First-principles data

- silver(I) cyanate (AgOCN) (No. 11): HSE06 calculated band gap 4.5 eV